Rb3Co(CN)6 (P2_1/c, no. 14) by r²SCAN -> vibrational entropy at 50 K 74 J/(mol K), vibrational entropy at 100 K 171 J/(mol K), vibrational entropy at 200 K 320 J/(mol K), vibrational entropy at 298 K 429 J/(mol K), vibrational entropy at 600 K 653 J/(mol K), vibrational entropy at 1000 K 834 J/(mol K)
SrAgNiF6 (P2_1/c, no. 14) by r²SCAN+U -> vibrational entropy at 50 K 26.1 J/(mol K), vibrational entropy at 100 K 77.4 J/(mol K), vibrational entropy at 200 K 176.4 J/(mol K), vibrational entropy at 298 K 251.1 J/(mol K), vibrational entropy at 600 K 397.8 J/(mol K), vibrational entropy at 1000 K 510.3 J/(mol K)